rhombohedral CeB$_{2}$C in R$\bar{3}$m, rhombohedral | DFT-r2SCAN (remark: without LO-TO splitting) | maximum zone-center phonon frequency (no LO-TO splitting) 1356 1/cm
tetradymite-type Bi$_{2}$Te$_{2}$Se | DFT-HSE06 | theoretical direct band gap 0.72 eV | theoretical band gap with SOC 0.24 eV [experiment: band gap 0.3 eV, band gap 0.3 eV (n-type)]
trigonal SrMg$_{2}$Sb$_{2}$O$_{8}$ in P$\bar{3}$, trigonal | DFT-PBEsol | theoretical direct gap E$_{g}$,dir 2.333 eV
rhombohedral Ga$_{4}$BP$_{5}$ in R3m, rhombohedral | r2SCAN+D3(BJ)-ATM | electron effective mass m* 0.24 m_0
monoclinic KBa$_{2}$P$_{5}$O$_{15}$ in Pc, monoclinic | DFT-r2SCAN (remark: signs depend on the cell's orientation) | linear electro-optic coefficient r$_{21}$ 0.38 pm/V | linear electro-optic coefficient r$_{62}$ 0.35 pm/V | linear electro-optic coefficient r$_{31}$ 0.25 pm/V | linear electro-optic coefficient r$_{51}$ -0.21 pm/V
hexagonal Zr$_{2}$CuGa$_{3}$ in P6$_{3}$/mmc, hexagonal | DFT-r2SCAN | E$_{f}$ -0.54 eV per atom
tetragonal Gd$_{2}$Sc$_{2}$Ge$_{2}$O in I4/mmm, tetragonal | DFT-r2SCAN | Ge 4s PDOS per atom integrated over occupied states 1.4 | band center ε_4s − E$_{F}$ of occupied Ge states -8.65 eV | Ge 4p PDOS per atom integrated over occupied states 3.3 | band center ε_4p − E$_{F}$ of occupied Ge states -2.33 eV | O 2p PDOS per atom integrated over occupied states 4.9 | band center ε_2p − E$_{F}$ of occupied O states -6.57 eV
monoclinic C$_{2}$H$_{2}$N$_{4}$O$_{2}$ in P2$_{1}$/c, monoclinic | r2SCAN+rVV10 | mean atoms-in-molecules (AIM) basin volume for C 6.8 Å3 | mean atoms-in-molecules (AIM) basin volume for H 3.5 Å3 | mean atoms-in-molecules (AIM) basin volume for O 15.8 Å3 | mean atoms-in-molecules (AIM) basin volume for N 11.9 Å3
monoclinic Ca$_{2}$ScF$_{7}$ in P2$_{1}$/c, monoclinic | DFT-r2SCAN | electric field gradient V$_{zz}$ at Sc -2.05 ×10²¹ V/m² | Sc quadrupolar asymmetry parameter η$_{Q}$ 0.14 | Sc quadrupolar coupling magnitude 10.9 MHz | max. NQR freq. (Sc) 2.33 MHz
monoclinic NiIr$_{2}$Cu in C2/m, monoclinic | DFT-r2SCAN | paramagnetic Curie temperature θ$_{p}$ 275 K
orthorhombic iodosyl trifluoride in P2$_{1}$2$_{1}$2$_{1}$, orthorhombic, p-type transport | HSE06 + spin-orbit coupling | thermoelectric power at room temperature and a carrier density of 1e+18 cm⁻³ 550 uV/K | thermoelectric power at room temperature and a carrier density of 1e+19 cm⁻³ 353 uV/K | thermoelectric power at room temperature and a carrier density of 1e+20 cm⁻³ 167 uV/K | thermoelectric power at room temperature and a carrier density of 1e+21 cm⁻³ 50 uV/K
monoclinic La$_{5}$Ni$_{5}$Zn$_{2}$ in C2/m, monoclinic | DFT-r2SCAN | minimum Ni–Ni interatomic distance 2.50 Å | shortest Ni–Zn distance 2.50 Å | shortest La–Ni distance 2.79 Å
orthorhombic yttrium scandate in Ibca, orthorhombic | an optimally tuned hybrid (PBE-based, with a spin-orbit correction) | theoretical smallest vertical gap minus fundamental gap at the optimally tuned hybrid level 0.01 eV
α′-Ag$_{3}$In | DFT-PBEsol | electron-phonon resistivity at 300 K 5.1 uOhm cm
PbCd3Se2Te2 in Pmm2 | DFT-PBEsol | electron effective mass m* 0.21 m_0
trigonal GaSnAsO$_{6}$ in P$\bar{3}$1c, trigonal | DFT-r2SCAN | electric field gradient V$_{zz}$ at As 0.90 ×10²¹ V/m² | As quadrupolar asymmetry parameter η$_{Q}$ 0.00 | As quadrupolar coupling magnitude 6.73 MHz | max. NQR freq. (As) 3.37 MHz | electric field gradient V$_{zz}$ at O -12.5 ×10²¹ V/m² | O quadrupolar asymmetry parameter η$_{Q}$ 0.79
tetragonal MgZn$_{2}$S$_{3}$ in I$\bar{4}$m2, tetragonal, under an applied pressure of 2 GPa | PET-OMat-S (machine-learned potential) | cell volume per atom 20.5 Å^3/atom
tetragonal AgHg$_{2}$AlTe$_{4}$ in I$\bar{4}$2m, tetragonal | r2SCAN+rVV10 | theoretical direct band gap 0.54 eV
FeCo2AlC in P4/mmm, -1% biaxial strain in the (100) plane | DFT-HSE06 (remark: doubtful: the reference from which the result counts may be unsound) | lowest optical phonon frequency at Γ (imaginary shown as negative) 20.56 1/cm
HfZr2S2Se4 in P3m1, -1.5% biaxial strain in the (0001) plane | r2SCAN+D3(BJ) | lowest optical phonon frequency at Γ (imaginary shown as negative) 20.35 1/cm
rhombohedral Cd$_{5}$SeS$_{4}$ in R3m, rhombohedral, nitrogen at the sulfur position, crystallographic site 3a located at 0, 0, 0.25 | r2SCAN+rVV10 with HSE06 band edges (remark: further charges may be stable) | E(0/−) - E$_{VBM}$ 0.34 eV | E$_{CBM}$ - E(0/−) 1.37 eV
trigonal Ca$_{3}$SeS$_{2}$ in P$\bar{3}$m1, trigonal, p-type transport | r2SCAN + spin-orbit coupling | maximum PF/τ at room temperature with a Seebeck coefficient of at least 100 μV/K in magnitude 4.5 ×10¹⁰ W/(m K² s)
orthorhombic GaCl$_{2}$F in Immm, orthorhombic | DFT-HSE06 | theoretical band gap E$_{g}$ 5.21 eV
NiPt in Pmma | DFT-r2SCAN | cell volume per atom 13.2 Å^3/atom